DFT results

| compound | case | method | remark | result |
|---|---|---|---|---|
| amorphous Si3N4 | Br on N's site, mean over sites | HSE | this method failed its lab check in oxides; a learned potential made the glass; only 1 of 6 sites gave a value | U_eff = E(q+1) + E(q−1) − 2E(q) at q = +1 -1.78 eV |
| a-Se-As (40 at.% As, balance Se) | electrons trapped by the film itself, mean over sites | HSE | this method missed its lab check; a learned potential made the glass | U_eff = E(q+1) + E(q−1) − 2E(q) at q = -1 -0.43 eV |
| a-O-Nb (28.6 at.% Nb, balance O) | W substitutional on Nb, mean over sites | HSE | this method failed its lab check; a learned potential made the glass; only 1 of 6 sites gave a value | U_eff = E(q+1) + E(q−1) − 2E(q) at q = -1 -0.30 eV |
| amorphous Sc2O3 | interstitial Al, mean over sites | HSE | this method failed its lab check; a learned potential made the glass; only 2 of 5 sites gave a value | U_eff = E(q+1) + E(q−1) − 2E(q) at q = +2 -1.17 eV |
| amorphous Ga2O3 | As on Ga's site, mean over sites | HSE | this method failed its lab check; a learned potential made the glass | U_eff = E(q+1) + E(q−1) − 2E(q) at q = +1 -1.11 eV; U_eff = E(q+1) + E(q−1) − 2E(q) at q = 0 2.87 eV |
| a-O-La-Si (18.2 at.% La and 18.2 at.% Si, balance O) | Si-site vacancy, mean over sites | HSE | this method failed its lab check; a learned potential made the glass | U_eff = E(q+1) + E(q−1) − 2E(q) at q = -3 -0.84 eV |
| a-O-Hf (33.3 at.% Hf, balance O) | Te substitutional on Hf, mean over sites | HSE | this method failed its lab check; a learned potential made the glass | U_eff = E(q+1) + E(q−1) − 2E(q) at q = +1 -0.76 eV; U_eff = E(q+1) + E(q−1) − 2E(q) at q = 0 2.25 eV |